{"formula": "Ni4Sb4Ti3", "sg": "#121", "xc": "r²SCAN + SOC", "remark": "The undoped crystal's own electrons and holes change the coefficient by 10 μV/K or more up to 10¹⁸ per cm³ at 600 K and up to 10²⁰ at 900 K, and the second set's often at heavier doping and lower temperature too. Those values, of which some even have their sign reversed, hang on the gap, and on giving electrons and holes the same relaxation time. HSE06 gives these bands a gap of 0.81 eV", "equilibrium electron-hole pair density of the undoped crystal at 600 K [per cm³]": 3.6e+17, "equilibrium electron-hole pair density of the undoped crystal at 900 K [per cm³]": 7.8e+18}
{"formula": "c-BN(001) covered by WB", "xc": "r²SCAN with HSE06 band edges", "remark": "this method failed its lab check", "barrier height Φ_Bn [eV]": 2.74, "barrier height Φ_Bp [eV]": 3.05}
{"formula": "Pd8Pt4Y", "sg": "#139", "xc": "r2SCAN", "unscreened Drude plasma energy [eV]": 4.08, "minimum unscreened plasma energy over polarizations [eV]": 3.53, "lowest plasmon energy ħω_pl [eV]": 8.09, "plasmonic quality factor −ε_1/ε_2 at 633 nm": 0.49, "absorptance averaged over the solar spectrum in the opaque limit [%]": 30, "T_lum (film thickness 10 nm) [%]": 24}
{"formula": "Al9CaMn2", "sg": "#191", "xc": "r2SCAN", "D(E_F) [per eV per atom]": 0.20}
{"formula": "Ti2CBi", "sg": "Pmmn", "xc": "a learned potential, on a structure that the potential relaxed and DFT didn't", "volume after relaxation with a machine-learning interatomic potential instead of DFT [Å3/atom]": 17.39, "formation energy from a machine-learning potential on its own relaxed structure without DFT relaxation [eV per atom]": -0.612, "MLIP energy above competing phases (MLIP-relaxed structure, no DFT relaxation) [meV atom⁻¹]": -16}
{"formula": "Cu2GeS3 (copper germanium sulfide)", "sg": "#44", "xc": "r2SCAN", "ZPE-induced relative change in equilibrium volume [% of volume]": 0.68, "300 K volume [Å3/atom]": 18.55, "ρ(300 K) [g cm⁻³]": 4.42, "static bulk modulus B_0 [GPa]": 81, "B(0 K) [GPa]": 79, "B(300 K) [GPa]": 77, "measured": "Cu2GeS3 (α, tetragonal): density = 4.46 g/cm³ (experimental)"}
{"formula": "AgFO2Sr2", "sg": "#166", "xc": "r²SCAN shifted to the HSE06 gap", "n_∞": 1.83, "optical permittivity ε_opt": 3.35, "589 nm refractive index": 1.88, "static electronic birefringence": 0.028, "optical birefringence at 589 nm": 0.039, "Abbe value": 22}
{"formula": "PdRhSe3", "sg": "#148", "xc": "r2SCAN", "optical absorption per unit volume of a small spherical particle in water between 400 and 700 nm [μm²/μm³]": 15, "optical absorption per unit volume of a small spherical particle in water between 700 and 1350 nm [μm²/μm³]": 5.3}